DFT results

DFT (PBE) gives MgInAlS<sub>4</sub> in I-4, #82 a theoretical density of 2.88 g cm⁻³ and a cohesive energy of 3.78 eV atom⁻¹.
r2SCAN+D4 gives PSO<sub>2</sub>F<sub>5</sub> in P1, #1 a theoretical density of 2.42 g cm⁻³ and a decomposition energy (negative if stable) of 20 meV per atom.
r2SCAN+rVV10 predicts that LiCuS in Cmcm, #63 has a theoretical density of 3.73 g cm⁻³, a decomposition energy (negative if stable) of 135 meV per atom and a cohesive energy of 3.67 eV atom⁻¹.
DFT (PBEsol) predicts that sphalerite-type cadmium(II) selenide has a theoretical density of 5.626 g cm⁻³, a mean distance to the closest neighbouring atom of 2.637 Å, a lattice parameter a of 6.091 Å and a ⟨d⟩ from the Se site to its 4 NNs of 2.637 Å. Measurements on it find a density of 5.655 g/cm³ (zincblende, 300 K) and a = 6.077 Å (zinc blende).
r2SCAN meta-GGA gives K<sub>2</sub>Pt in P6<sub>3</sub>/mmc, #194 a theoretical density of 5.09 g cm⁻³ and a cohesive energy of 2.48 eV atom⁻¹.
r2SCAN meta-GGA gives ordered Ba<sub>1.5</sub>Ca<sub>0.5</sub>Pt in R3m, #160 a theoretical density of 5.57 g cm⁻³, a decomposition energy (negative if stable) of 47 meV per atom, a cohesive energy of 3.96 eV atom⁻¹ and an electronic density of states at the Fermi level N(E<sub>F</sub>) of 0.38 per eV per atom.
DFT (PBE) predicts that SrRhSn<sub>2</sub> in Cmcm, #63 has a theoretical density of 7.13 g cm⁻³, a decomposition energy (negative if stable) of -42 meV per atom, a cohesive energy of 4.05 eV atom⁻¹ and an electronic density of states at the Fermi level N(E<sub>F</sub>) of 0.47 per eV per atom.
r2SCAN meta-GGA gives Mn<sub>2</sub>Se<sub>2</sub>S in P-1, #2 a theoretical density of 4.88 g cm⁻³, a decomposition energy (negative if stable) of 58 meV per atom, a cohesive energy of 3.69 eV atom⁻¹ and an electronic density of states at the Fermi level N(E<sub>F</sub>) of 0.39 per eV per atom.
r2SCAN+rVV10 gives Cs<sub>2</sub>YbI<sub>2</sub>Br<sub>2</sub> in I4/mmm, #139 a theoretical density of 4.69 g cm⁻³, a decomposition energy (negative if stable) of -16 meV per atom and a cohesive energy of 3.37 eV atom⁻¹.
DFT (PBE) gives K<sub>2</sub>AgTaS<sub>4</sub> in Fddd, #70 a theoretical density of 3.52 g cm⁻³, a decomposition energy (negative if stable) of -1 meV per atom and a cohesive energy of 4.13 eV atom⁻¹.
r2SCAN meta-GGA gives body-centered cubic strontium a theoretical density of 2.61 g cm⁻³ and a decomposition energy (negative if stable) of 18 meV per atom. Measurements on it find a density of 2.52 g/cm³ (γ, bcc, high-temperature phase, actual measurement temperature unclear).
DFT (PBE) predicts that CsH<sub>4</sub>BO<sub>4</sub> in I-4, #82 has a theoretical density of 2.93 g cm⁻³, a decomposition energy (negative if stable) of 40 meV per atom and a cohesive energy of 4.35 eV atom⁻¹.